{"formula": "Bi2Pd2Sr", "sg": "P21/m, no. 11", "xc": "r2SCAN+rVV10", "optical absorption per unit volume of a small spherical particle in water between 400 and 700 nm [μm²/μm³]": 26, "optical absorption per unit volume of a small spherical particle in water between 700 and 1350 nm [μm²/μm³]": 6.4}
{"formula": "La6AuZn5", "sg": "Immm", "xc": "DFT (r2SCAN)", "optical absorption per unit volume of a small spherical particle in water between 400 and 700 nm [μm²/μm³]": 21, "optical absorption per unit volume of a small spherical particle in water between 700 and 1350 nm [μm²/μm³]": 5.3}
{"formula": "MgInGe", "sg": "P-62m", "xc": "DFT (r2SCAN)", "optical absorption per unit volume of a small spherical particle in water between 400 and 700 nm [μm²/μm³]": 7.7, "optical absorption per unit volume of a small spherical particle in water between 700 and 1350 nm [μm²/μm³]": 2.7}
{"formula": "SnCuP", "sg": "P-6m2, no. 187", "xc": "DFT (r2SCAN)", "optical absorption per unit volume of a small spherical particle in water between 400 and 700 nm [μm²/μm³]": 7.6, "optical absorption per unit volume of a small spherical particle in water between 700 and 1350 nm [μm²/μm³]": 4.1}
{"formula": "Cu5P", "sg": "C2/m, no. 12", "xc": "DFT (r2SCAN)", "optical absorption per unit volume of a small spherical particle in water between 400 and 700 nm [μm²/μm³]": 17, "optical absorption per unit volume of a small spherical particle in water between 700 and 1350 nm [μm²/μm³]": 4.0}
{"formula": "Zr6P2N", "sg": "C2/m, no. 12", "xc": "DFT (r2SCAN)", "optical absorption per unit volume of a small spherical particle in water between 400 and 700 nm [μm²/μm³]": 14, "optical absorption per unit volume of a small spherical particle in water between 700 and 1350 nm [μm²/μm³]": 5.3}
{"formula": "Ni5Sc2B4", "sg": "C2, no. 5", "xc": "DFT (r2SCAN)", "optical absorption per unit volume of a small spherical particle in water between 400 and 700 nm [μm²/μm³]": 18, "optical absorption per unit volume of a small spherical particle in water between 700 and 1350 nm [μm²/μm³]": 5.7}
{"formula": "Ni2CaSb2", "sg": "C2/m, no. 12", "xc": "DFT (r2SCAN)", "optical absorption per unit volume of a small spherical particle in water between 400 and 700 nm [μm²/μm³]": 20, "optical absorption per unit volume of a small spherical particle in water between 700 and 1350 nm [μm²/μm³]": 7.4}
{"formula": "Bi4Ca2Ba3", "sg": "C2/m, no. 12", "xc": "r2SCAN+rVV10", "optical absorption per unit volume of a small spherical particle in water between 400 and 700 nm [μm²/μm³]": 10, "optical absorption per unit volume of a small spherical particle in water between 700 and 1350 nm [μm²/μm³]": 1.2}
{"formula": "Cr4RuPd", "sg": "F-43m", "xc": "DFT (r2SCAN)", "optical absorption per unit volume of a small spherical particle in water between 400 and 700 nm [μm²/μm³]": 6.9, "optical absorption per unit volume of a small spherical particle in water between 700 and 1350 nm [μm²/μm³]": 3.0}
{"formula": "IrCr5", "sg": "P4/mmm, no. 123", "xc": "DFT (r2SCAN)", "optical absorption per unit volume of a small spherical particle in water between 400 and 700 nm [μm²/μm³]": 8.1, "optical absorption per unit volume of a small spherical particle in water between 700 and 1350 nm [μm²/μm³]": 2.6}
{"formula": "Ir2Y5Sb", "sg": "I4/mcm, no. 140", "xc": "DFT (r2SCAN)", "optical absorption per unit volume of a small spherical particle in water between 400 and 700 nm [μm²/μm³]": 16, "optical absorption per unit volume of a small spherical particle in water between 700 and 1350 nm [μm²/μm³]": 6.9}
{"formula": "Ti2AgC", "sg": "R-3m", "xc": "DFT (r2SCAN)", "optical absorption per unit volume of a small spherical particle in water between 400 and 700 nm [μm²/μm³]": 19, "optical absorption per unit volume of a small spherical particle in water between 700 and 1350 nm [μm²/μm³]": 5.9}
{"formula": "Bi2Y4PSe", "sg": "P2/m, no. 10", "xc": "r2SCAN+rVV10", "optical absorption per unit volume of a small spherical particle in water between 400 and 700 nm [μm²/μm³]": 11, "optical absorption per unit volume of a small spherical particle in water between 700 and 1350 nm [μm²/μm³]": 6.7}
{"formula": "NbPd6Sn", "sg": "P4/mmm", "xc": "DFT (r2SCAN)", "optical absorption per unit volume of a small spherical particle in water between 400 and 700 nm [μm²/μm³]": 11, "optical absorption per unit volume of a small spherical particle in water between 700 and 1350 nm [μm²/μm³]": 3.0}
{"formula": "Ca5Au5Zn2", "sg": "C2/m", "xc": "DFT (r2SCAN)", "optical absorption per unit volume of a small spherical particle in water between 400 and 700 nm [μm²/μm³]": 32, "optical absorption per unit volume of a small spherical particle in water between 700 and 1350 nm [μm²/μm³]": 5.1}
{"formula": "Al2Ag4La", "sg": "I4/mmm, no. 139", "xc": "DFT (r2SCAN)", "optical absorption per unit volume of a small spherical particle in water between 400 and 700 nm [μm²/μm³]": 15, "optical absorption per unit volume of a small spherical particle in water between 700 and 1350 nm [μm²/μm³]": 5.9}
{"formula": "In3ZnBa", "sg": "I4mm, no. 107", "xc": "DFT (r2SCAN)", "optical absorption per unit volume of a small spherical particle in water between 400 and 700 nm [μm²/μm³]": 13, "optical absorption per unit volume of a small spherical particle in water between 700 and 1350 nm [μm²/μm³]": 5.3}
{"formula": "SnGaRhRu", "sg": "F-43m, no. 216", "xc": "DFT (r2SCAN)", "optical absorption per unit volume of a small spherical particle in water between 400 and 700 nm [μm²/μm³]": 16, "optical absorption per unit volume of a small spherical particle in water between 700 and 1350 nm [μm²/μm³]": 6.1}
{"formula": "Cu3RhCa2Ge4", "sg": "P-4m2, no. 115", "xc": "DFT (r2SCAN)", "optical absorption per unit volume of a small spherical particle in water between 400 and 700 nm [μm²/μm³]": 27, "optical absorption per unit volume of a small spherical particle in water between 700 and 1350 nm [μm²/μm³]": 4.0}
{"formula": "Pd6HfSb", "sg": "P4/mmm, no. 123", "xc": "DFT (r2SCAN)", "optical absorption per unit volume of a small spherical particle in water between 400 and 700 nm [μm²/μm³]": 10, "optical absorption per unit volume of a small spherical particle in water between 700 and 1350 nm [μm²/μm³]": 3.6}
{"formula": "SrAg9Al2", "sg": "I41/amd", "xc": "DFT (r2SCAN)", "optical absorption per unit volume of a small spherical particle in water between 400 and 700 nm [μm²/μm³]": 30, "optical absorption per unit volume of a small spherical particle in water between 700 and 1350 nm [μm²/μm³]": 1.6}
{"formula": "IrMg2BiO8", "sg": "Cmmm, no. 65", "xc": "DFT (r2SCAN)", "optical absorption per unit volume of a small spherical particle in water between 400 and 700 nm [μm²/μm³]": 18, "optical absorption per unit volume of a small spherical particle in water between 700 and 1350 nm [μm²/μm³]": 4.7}
{"formula": "Rh3MgLa2P4", "sg": "P-4m2, no. 115", "xc": "DFT (r2SCAN)", "optical absorption per unit volume of a small spherical particle in water between 400 and 700 nm [μm²/μm³]": 16, "optical absorption per unit volume of a small spherical particle in water between 700 and 1350 nm [μm²/μm³]": 8.6}
{"formula": "Ga8Ag2Cu3", "sg": "P2/m, no. 10", "xc": "DFT (r2SCAN)", "optical absorption per unit volume of a small spherical particle in water between 400 and 700 nm [μm²/μm³]": 9.0, "optical absorption per unit volume of a small spherical particle in water between 700 and 1350 nm [μm²/μm³]": 2.6}
{"formula": "AuRhLaCa", "sg": "Amm2, no. 38", "xc": "DFT (r2SCAN)", "optical absorption per unit volume of a small spherical particle in water between 400 and 700 nm [μm²/μm³]": 18, "optical absorption per unit volume of a small spherical particle in water between 700 and 1350 nm [μm²/μm³]": 5.5}
{"formula": "In3Rh2Nb3", "sg": "P-62m, no. 189", "xc": "DFT (r2SCAN)", "optical absorption per unit volume of a small spherical particle in water between 400 and 700 nm [μm²/μm³]": 12, "optical absorption per unit volume of a small spherical particle in water between 700 and 1350 nm [μm²/μm³]": 3.7}
{"formula": "AlAg2MgSr", "sg": "I-4m2, no. 119", "xc": "DFT (r2SCAN)", "optical absorption per unit volume of a small spherical particle in water between 400 and 700 nm [μm²/μm³]": 30, "optical absorption per unit volume of a small spherical particle in water between 700 and 1350 nm [μm²/μm³]": 2.8}
{"formula": "HfCoAl2", "sg": "Cmcm", "xc": "DFT (r2SCAN)", "optical absorption per unit volume of a small spherical particle in water between 400 and 700 nm [μm²/μm³]": 16, "optical absorption per unit volume of a small spherical particle in water between 700 and 1350 nm [μm²/μm³]": 5.0}
{"formula": "RuSrSb2", "sg": "P4/nmm, no. 129", "xc": "r2SCAN+rVV10", "optical absorption per unit volume of a small spherical particle in water between 400 and 700 nm [μm²/μm³]": 21, "optical absorption per unit volume of a small spherical particle in water between 700 and 1350 nm [μm²/μm³]": 5.2}
{"formula": "ZnAuCa", "sg": "Imm2, no. 44", "xc": "DFT (r2SCAN)", "optical absorption per unit volume of a small spherical particle in water between 400 and 700 nm [μm²/μm³]": 20, "optical absorption per unit volume of a small spherical particle in water between 700 and 1350 nm [μm²/μm³]": 6.2}
{"formula": "hexagonal Ni3N", "xc": "DFT (r2SCAN)", "optical absorption per unit volume of a small spherical particle in water between 400 and 700 nm [μm²/μm³]": 15, "optical absorption per unit volume of a small spherical particle in water between 700 and 1350 nm [μm²/μm³]": 5.0}